Simulation summary

r2SCAN run on cubic Rh7Sb (space group Fm-3m) finished: imaginary dielectric function ε_2 (interband only) at 3 eV = 16, imaginary dielectric function ε_2 (interband only) at 5 eV = 6.0
r²SCAN+rVV10 run on tetragonal Ag3Ba2Sb4Zn (space group P-4m2) finished: imaginary dielectric function ε_2 (interband only) at 0.5 eV = 20, imaginary dielectric function ε_2 (interband only) at 0.75 eV = 9.5, imaginary dielectric function ε_2 (interband only) at 1 eV = 6.6, imaginary dielectric function ε_2 (interband only) at 1.25 eV = 6.9, imaginary dielectric function ε_2 (interband only) at 1.5 eV = 7.4, imaginary dielectric function ε_2 (interband only) at 2 eV = 13
r2SCAN run on monoclinic Ni7Sn3 (space group C2/m) finished: imaginary dielectric function ε_2 (interband only) at 3 eV = 8.5, imaginary dielectric function ε_2 (interband only) at 5 eV = 11
r2SCAN run on hexagonal N3SY4 (space group P63/mmc) finished: imaginary dielectric function ε_2 (interband only) at 0.5 eV = 1.2, imaginary dielectric function ε_2 (interband only) at 0.75 eV = 22, imaginary dielectric function ε_2 (interband only) at 1 eV = 22, imaginary dielectric function ε_2 (interband only) at 1.25 eV = 7.6, imaginary dielectric function ε_2 (interband only) at 1.5 eV = 2.7, imaginary dielectric function ε_2 (interband only) at 2 eV = 0.68
r2SCAN run on tetragonal MgRh2Sc (space group P4/mmm) finished: imaginary dielectric function ε_2 (interband only) at 3 eV = 8.7, imaginary dielectric function ε_2 (interband only) at 5 eV = 12
r2SCAN run on tetragonal Er2Si4Ti3 (space group P41212) finished: imaginary dielectric function ε_2 (interband only) at 3 eV = 13, imaginary dielectric function ε_2 (interband only) at 5 eV = 11
r2SCAN run on tetragonal MoTiV2 (space group P4/mmm) finished: imaginary dielectric function ε_2 (interband only) at 3 eV = 22, imaginary dielectric function ε_2 (interband only) at 5 eV = 11
r2SCAN run on monoclinic Ag4F3S (space group P2/c) finished: imaginary dielectric function ε_2 (interband only) at 0.5 eV = 19, imaginary dielectric function ε_2 (interband only) at 0.75 eV = 10, imaginary dielectric function ε_2 (interband only) at 1 eV = 5.2, imaginary dielectric function ε_2 (interband only) at 1.25 eV = 4.3, imaginary dielectric function ε_2 (interband only) at 1.5 eV = 3.3, imaginary dielectric function ε_2 (interband only) at 2 eV = 2.9
r2SCAN run on tetragonal AlFe2GaMn2W2 (space group P-4m2) finished: imaginary dielectric function ε_2 (interband only) at 0.5 eV = 69, imaginary dielectric function ε_2 (interband only) at 0.75 eV = 50, imaginary dielectric function ε_2 (interband only) at 1 eV = 37, imaginary dielectric function ε_2 (interband only) at 1.25 eV = 33, imaginary dielectric function ε_2 (interband only) at 1.5 eV = 31, imaginary dielectric function ε_2 (interband only) at 2 eV = 24
r²SCAN+rVV10 run on SrPtSb (space group P63/mmc) finished: imaginary dielectric function ε_2 (interband only) at 0.5 eV = 11, imaginary dielectric function ε_2 (interband only) at 0.75 eV = 5.2, imaginary dielectric function ε_2 (interband only) at 1 eV = 6.6, imaginary dielectric function ε_2 (interband only) at 1.25 eV = 22, imaginary dielectric function ε_2 (interband only) at 1.5 eV = 15, imaginary dielectric function ε_2 (interband only) at 2 eV = 6.1
r2SCAN run on cubic FeZn7 (space group Fm-3m) finished: imaginary dielectric function ε_2 (interband only) at 3 eV = 21, imaginary dielectric function ε_2 (interband only) at 5 eV = 4.9
r2SCAN run on Co3Rh2 (space group Immm) finished: imaginary dielectric function ε_2 (interband only) at 3 eV = 17, imaginary dielectric function ε_2 (interband only) at 5 eV = 5.4